Computed values

Within r2SCAN meta-GGA, Al₇As₅Sb₂ (R3m) is found to have a cell volume (hexagonal axes, Z = 3) of 1037 Å³ and a volume per atom of 24.68 Å³.
Within DFT (PBE), Cr₂FeRuN (P4/mmm) is found to have a cell volume (Z = 1) of 54.16 Å³.
Within PET-OMAD-S+D3(BJ) (machine-learned potential), BiGaSe2Te (R3m) is found to have a cell volume (hexagonal axes, 15 atoms) of 370.0 Å³.
CdSr₂PtO₅ (Immm) was studied in DFT (PBEsol), where its cell volume (Z = 2) equals 259.7 Å³ and its volume per atom equals 14.43 Å³.
thiogallate-type CdAl₂S₄ was studied in DFT (PBEsol), where its cell volume (Z = 2) equals 309.3 Å³.
Within HSE06 hybrid DFT, monoclinic Ga2S3 (Cc) is found to have a cell volume (20 atoms) of 446.4 Å³ and a volume per atom of 22.32 Å³.
hexagonal Li3P (P63/mmc) was studied in DFT (PBE), where its cell volume (8 atoms) equals 118.4 Å³.
ZnInGaGeN₄ (Pm) was studied in DFT (PBEsol), where its cell volume equals 98.99 Å³ and its number of atoms in the cell equals 8.
Within SOGGA, BaTiO3 (R-3) is found to have a cell volume (hexagonal axes) of 417.8 Å³ and a number of atoms in the cell of 30.
Within DFT-LDA, zinc-blende MgSe is found to have a cell volume of 207.3 Å³, a number of formula units Z of 4 and a volume per atom of 25.91 Å³.
Within DFT (PBE), Ca₅(BO₃)₃F (Cm) is found to have a cell volume (Z = 2) of 464.8 Å³ and a volume per atom of 12.91 Å³.
Within HSE06 hybrid DFT, AgHg2GaSe4 (I-4) is found to have a cell volume of 435.5 Å³, a number of atoms in the cell of 16 and a volume per atom of 27.22 Å³.
Within r2SCAN meta-GGA, Li₂Ca (Fm3̄m) is found to have a cell volume (12 atoms) of 443.8 Å³.
Within r2SCAN+rVV10, Au₄In₃Sn (Pmm2) is found to have a cell volume (8 atoms) of 167.9 Å³.
BeCd₃SeTe₃ (Cm) was studied in r2SCAN meta-GGA, where its cell volume equals 482.8 Å³, its number of formula units Z equals 2 and its volume per atom equals 30.18 Å³.
sillenite-type Bi₁₂SiO₂₀ was studied in B3LYP, where its cell volume equals 1107 Å³ and its number of atoms in the cell equals 66.